At the HSE06 hybrid DFT level, the (Ge_C–V_C) defect complex in diamond (C) shows a binding energy (positive if they attract) (Ge_C(0) + v_C(+1) → Ge_C–v_C(+1)) of 5.51 eV, a binding energy (positive if they attract) (Ge_C(0) + v_C(0) → Ge_C–v_C(0)) of 5.86 eV, a binding energy (positive if they attract) (Ge_C(0) + v_C(-1) → Ge_C–v_C(-1)) of 6.18 eV and a binding energy (positive if they attract) (Ge_C(0) + v_C(-2) → Ge_C–v_C(-2)) of 8.21 eV.
At the HSE06 hybrid DFT level, the (F_O–N_O) defect complex in MgO (space group Fm-3m) shows a binding energy (positive if they attract) (F_O(+1) + N_O(+1) → F_O–N_O(+2)) of -0.38 eV, a binding energy (positive if they attract) (F_O(+1) + N_O(0) → F_O–N_O(+1)) of 0.08 eV and a binding energy (positive if they attract) (F_O(+1) + N_O(-1) → F_O–N_O(0)) of 0.54 eV.
At the HSE06 hybrid DFT level, Ca on Y's site next to Hf on Y's site in cubic Y2O3 (space group Ia-3) (remark: the host may rearrange around Ca_Y(+1)) shows a binding energy (positive if they attract) (Fermi level at the host's own trapped hole's level) of -0.08 eV.
According to HSE06 hybrid DFT, the (S_Si–Sb_Si) defect complex in diamond cubic Si (space group Fd-3m) has a binding energy (positive if they attract) (Fermi level at the valence band's top) of -0.41 eV, a binding energy (positive if they attract) (Fermi level at mid-gap) of 0.70 eV, a binding energy (positive if they attract) (Fermi level at the conduction band's bottom) of 1.12 eV and a binding energy (positive if they attract) (between neutral defects) of 1.12 eV.